Simulation summary

tetragonal BiZnO2F in P4mm, at 300 K | r2SCAN+rVV10 | frequency below which heat is carried in 100 nm grains (50%) 64 cm-1 | frequency below which heat is carried in 100 nm grains (90%) 406 cm-1
ferrobustamite (Ca5FeSi6O18), at 600 K | r2SCAN+U | frequency below which heat is carried in 100 nm grains (50%) 74 cm-1 | frequency below which heat is carried in 100 nm grains (90%) 525 cm-1
monoclinic CaLa2PdO6 in P21/c, at 600 K | r2SCAN meta-GGA | frequency below which heat is carried in 100 nm grains (50%) 58 cm-1 | frequency below which heat is carried in 100 nm grains (90%) 202 cm-1
cubic MnCr2Se2S2 in F-43m, at 300 K | r2SCAN meta-GGA | frequency below which heat is carried in 100 nm grains (50%) 62 cm-1 | frequency below which heat is carried in 100 nm grains (90%) 145 cm-1
monoclinic Sr2TiIrO6 in C2/m, at 600 K | r2SCAN meta-GGA | frequency below which heat is carried in 100 nm grains (50%) 99 cm-1 | frequency below which heat is carried in 100 nm grains (90%) 294 cm-1
trigonal Al2WO6 in P-31m, at 600 K | r2SCAN meta-GGA | frequency below which heat is carried in 100 nm grains (50%) 139 cm-1 | frequency below which heat is carried in 100 nm grains (90%) 470 cm-1
hexagonal Mn4SiO7 in P63, at 300 K | r2SCAN+U | frequency below which heat is carried in 100 nm grains (50%) 81 cm-1 | frequency below which heat is carried in 100 nm grains (90%) 261 cm-1
α-zinc molybdate, at 300 K | r2SCAN meta-GGA | frequency below which heat is carried in 100 nm grains (50%) 43 cm-1 | frequency below which heat is carried in 100 nm grains (90%) 230 cm-1
tetragonal AlVMoO6 in P42nm, at 600 K | r2SCAN+U | frequency below which heat is carried in 100 nm grains (50%) 131 cm-1 | frequency below which heat is carried in 100 nm grains (90%) 332 cm-1
cubic GaCr4Se8 in F-43m, at 300 K | r2SCAN meta-GGA | frequency below which heat is carried in 100 nm grains (50%) 53 cm-1 | frequency below which heat is carried in 100 nm grains (90%) 114 cm-1
monoclinic SrCrVO5 in C2/c, at 300 K | r2SCAN+U | frequency below which heat is carried in 100 nm grains (50%) 88 cm-1 | frequency below which heat is carried in 100 nm grains (90%) 325 cm-1
monoclinic SrLaZnRuO6 in Pc, at 600 K | r2SCAN meta-GGA | frequency below which heat is carried in 100 nm grains (50%) 59 cm-1 | frequency below which heat is carried in 100 nm grains (90%) 242 cm-1
triclinic K2SnSe3 in P-1, at 300 K | r2SCAN+rVV10 | frequency below which heat is carried in 100 nm grains (50%) 28 cm-1 | frequency below which heat is carried in 100 nm grains (90%) 96 cm-1
hexagonal La3MnAlSe7 in P63, at 600 K | r2SCAN+rVV10 | frequency below which heat is carried in 100 nm grains (50%) 31 cm-1 | frequency below which heat is carried in 100 nm grains (90%) 92 cm-1
Sr2SmNbO6 in P21/c, at 300 K | r2SCAN meta-GGA | frequency below which heat is carried in 100 nm grains (50%) 69 cm-1 | frequency below which heat is carried in 100 nm grains (90%) 239 cm-1
monoclinic disodium hydrogen phosphate in P21/c, at 300 K | r2SCAN meta-GGA | frequency below which heat is carried in 100 nm grains (50%) 70 cm-1 | frequency below which heat is carried in 100 nm grains (90%) 256 cm-1